DFT (r2SCAN) predicts that Cu2InSnS4 (I-42m) has a band centre from the Fermi level (filled shells, Sn 5s) of -6.85 eV, an electrons per atom (filled shells, Sn 5p) of 1.7, an electrons per atom (filled shells, S 3p) of 4.7 and a band centre from the Fermi level (filled shells, S 3p) of -4.48 eV.
r2SCAN+rVV10 predicts that La4CBiTe (Cmcm) has a band centre from the Fermi level (filled shells, Bi 6s) of -10.94 eV, an electrons per atom (filled shells, Bi 6p) of 3.7, a band centre from the Fermi level (filled shells, Bi 6p) of -2.53 eV, an electrons per atom (filled shells, Te 5s) of 1.6, a band centre from the Fermi level (filled shells, Te 5s) of -12.23 eV and an electrons per atom (filled shells, Te 5p) of 4.4.